Computed values

NbBO4 (space group I41/amd)
functional: HSE06, on the structure from r²SCAN, of the electrons alone, at long wavelengths
birefringence in HSE06: 0.005
refractive index in HSE06: 2.246

tetragonal TaBO$_4$ (tantalum borate) (space group I4$_1$/amd)
functional: HSE06, on the structure from r²SCAN, of the electrons alone, at long wavelengths
birefringence in HSE06: 0.017
refractive index in HSE06: 2.117

monoclinic Pb$_7$O$_4$(BO$_3$)Br$_3$ (space group C2/c)
functional: HSE06, on the structure from r²SCAN, of the electrons alone, at long wavelengths
birefringence in HSE06: 0.073
refractive index in HSE06: 2.186